According to PBEsol, Nb₄TaVC₂N₄ in No. 8 has a conventional cell volume of 251.8 Å³, a number of formula units Z of 2 and a volume per atom of 10.49 Å³.
According to r2SCAN+rVV10, ThAsTe in No. 129 has a unit cell volume (Z = 2) of 163.9 Å³.
At the r2SCAN+rVV10 level, Ti3S4F in P1 shows a unit cell volume (24 atoms) of 407.0 Å³.
At the r2SCAN+rVV10 level, Ba(NO₃)Cl in No. 62 shows a unit cell volume (Z = 4) of 383.5 Å³.
At the PET-OMat-S (machine-learned potential) level, cubic rhenium(VI) oxide shows a unit cell volume (Z = 1) of 54.46 Å³.
At the r2SCAN+rVV10 level, Na₂TeI₆ in No. 148 shows a conventional cell volume (hexagonal axes, Z = 3) of 1032 Å³.
According to LDA, Na₂HgSiS₄ in No. 121 has a unit-cell volume (16 atoms) of 370.4 Å³ and a volume per atom of 23.15 Å³.
At the r2SCAN level, ordered Y₅Ge₁.₅Si₁.₅ in No. 189 shows a volume of the unit cell (16 atoms) of 399.5 Å³.
At the r2SCAN level, K3AsS4 in I-42m shows a conventional cell volume (Z = 2) of 566.0 Å³.
At the PBEsol level, Cs2RbWF6 in Fm-3m shows a unit cell volume of 812.7 Å³ and a number of formula units Z of 4.
According to BEEF-vdW, ordered InSe₀.₇₅S₀.₂₅ in No. 8 has a unit cell volume (16 atoms) of 513.4 Å³ and a volume per atom of 32.09 Å³.
At the r2SCAN level, Fe4Pt5 in I4/mmm shows a unit cell volume (18 atoms) of 255.8 Å³ and a volume per atom of 14.21 Å³.
According to PET-OMat-S (machine-learned potential), Fe₂CoNiB₄ in No. 6 has a volume of the conventional unit cell of 63.11 Å³, a number of formula units Z of 1 and a volume per atom of 7.889 Å³.
According to PBEsol, antiperovskite Ca3SnO in Pm-3m has a unit cell volume of 109.2 Å³ and a number of formula units Z of 1.
According to r2SCAN, Ba₂GaGe₃ in No. 69 has a cell volume of 1339 Å³, a number of atoms in the cell of 48 and a volume per atom of 27.90 Å³.
At the PET-OMat-S (machine-learned potential) level, Rh₃Cu₂Ag₂ in No. 139 shows a cell volume (14 atoms) of 203.4 Å³.